| Crystal | Symmetry | System | Functional | Formation enthalpy [eV per atom] |
|---|---|---|---|---|
| trigonal ordered WTe0.5SeS0.5 | P3m1, No. 156 | - | r2SCAN+rVV10 | -0.51 |
| rhombohedral NiV12 | R-3m, No. 166 | - | r2SCAN | 0.05 |
| rhombohedral Ba3MgO6Rh | R-3c, No. 167 | - | r2SCAN | -2.43 |
| cubic Mn4ScZr | F-43m, No. 216 | - | AM05 | -0.19 |
| LaNi3GaB | P6/mmm | - | r2SCAN | -0.49 |
| tetragonal Hg2In2Sr | I4/mmm, No. 139 | - | MACE-MPA-0 (machine-learned potential) | -0.33 |
| CuMnFeO4 | P4122 | - | r2SCAN+U | -1.53 |
| ScSi3 | I4/mmm | - | r2SCAN | -0.20 |
| NaYS2 | R3m | - | r2SCAN | -2.12 |
| Sc4AsS3 | I4/mmm | - | r2SCAN | -1.99 |
| orthorhombic PSbZn | Pna21, No. 33 | no spin | r2SCAN+rVV10 | -0.13 |
| Ca3Mg2Al | Cmmm | - | r2SCAN | -0.13 |